Simulation summary

r²SCAN+rVV10 predicts that ZrAg₃CsSe₄ (P4̄3m) has an energy of formation of -0.77 eV per atom. r²SCAN+rVV10 gives CsK2GaSb2 (Ibam) a field gradient Vzz (Cs) of -14.9 ×10²¹ V/m², a field gradient's asymmetry (Cs) of 0.05, a quadrupole coupling size (Cs) of 1.24 MHz, a highest NQR line (Cs) of 0.266 MHz, a field gradient Vzz (K) of -2.65 ×10²¹ V/m² and a field gradient's asymmetry (K) of 0.23. r²SCAN+U gives Sr3GdCoO6 (R-3c) an energy above hull of 0.0 meV/atom and a density of 6.24 g/cm³. r2SCAN predicts that Ta14NbRu (Cmmm) has a mean Bader basin volume (Ta) of 17.6 Å³, a mean Bader basin volume (Nb) of 16.4 Å³ and a mean Bader basin volume (Ru) of 20.6 Å³.